Simulation summary

| Formula | Space group | System | Theory | Remark | Result |
|---|---|---|---|---|---|
| LaInAlSn | Pmmm | - | DFT-HSE06 | doubtful: it includes the strain energy of another functional's geometry | formation energy -0.51 eV/atom |
| W2RhCu | I4/mmm | - | DFT-PBEsol | without LO-TO splitting | top zone-centre optical mode 222 cm^-1 |
| IrPrGe(010) surface | #62 | 4.4 Å film | GAM | doubtful: it includes the strain energy of another functional's geometry | surface energy 0.68 J/m2 |
| LiNaTeO₄ | #82 | - | AFQMC | - | crystal binding energy relative to isolated atoms 3.800 eV/atom |
| PtNiSr₂O₆ | #12 | - | r2SCAN+U | - | magnitude of the spin contribution to the nickel magnetic moment in the presence of SOC 1.71 μB; magnitude of the spin contribution to the platinum magnetic moment in the presence of SOC 0.52 μB; magnitude of the spin contribution to the oxygen magnetic moment in the presence of SOC 0.17 μB; total spin magnetic moment with spin-orbit coupling 3.56 μB per formula unit |
| MnBaRb₂I₆ | #148 | - | r2SCAN+U+rVV10 | - | magnitude of the spin contribution to the manganese magnetic moment in the presence of SOC 4.63 μB |
| Co₂LaGe | #194 | - | DFT-r2SCAN | - | mean combined spin moment of each Co atom and the polarization it induces 1.42 μB |
| Rh₂CaP₂(103) surface | #139 | Rh termination above P | DFT-r2SCAN | - | WF 3.66 eV |
| Na₂OHF | #11 | - | r2SCAN+rVV10 | - | ΔE_hull 50 meV per atom; crystal binding energy relative to isolated atoms 3.69 eV/atom; crystal density 2.51 g/cm3 |
| YSeO₃Cl | #62 | - | DFT-r2SCAN | - | CBM effective mass 3.90 m0 |
| AlGeO₃ | #162 | - | a thermal average over PBEsol's bands (fitted to HSE06's) | - | electron conductivity effective mass (HSE06) 0.438 m0 |
| Sb₂Se₂S | #160 | CB electrons | r2SCAN + SOC | The undoped crystal's own electrons and holes change the coefficient by 10 μV/K or more up to 10¹⁸ per cm³ at 600 K and up to 10¹⁹ at 900 K, and the second set's often at heavier doping and lower temperature too. Those values hang on the gap, and on giving electrons and holes the same relaxation time. r2SCAN usually makes a gap too narrow. HSE06 gives these bands a gap of 0.55 eV | thermopower at 300 K for a doping level of 1e+18 cm⁻³ -347 uV/K; thermopower at 300 K for a doping level of 1e+19 cm⁻³ -166 uV/K; thermopower at 300 K for a doping level of 1e+20 cm⁻³ -60 uV/K |